Calculated properties

- trirutile Fe$_{2}$TeO$_{6}$: HSEsol (remark: other calculations of this phase find no net moment) magnetic moment 2.00 μB/formula unit
- intermetallic Ba$_{5}$Sr$_{5}$In$_{2}$ (#12): r²SCAN total spin moment per formula unit 0.59 μB
- LuOI (P4/nmm): r²SCAN magnetic moment 0.00 μB per formula unit
- Cs$_{5}$As$_{3}$O$_{10}$ (#5): r2SCAN+rVV10 total spin moment 0.00 μB per formula unit
- Ba(O$_{2}$)$_{3}$ (#15): r²SCAN magnetic moment 0.00 μB per formula unit
- NaCl-type CsI: r2SCAN+rVV10 magnetic moment 0.00 μB per formula unit
- neodymium chromium selenide (NdCrSe$_{3}$) (#62): r²SCAN (remark: 4f moments left out) magnetic moment 0.00 μB per formula unit
- FeCuAs2O6 (R3, #146): HSE (remark: doubtful; another spin order may be lower) magnetic moment per formula unit 3.0 μB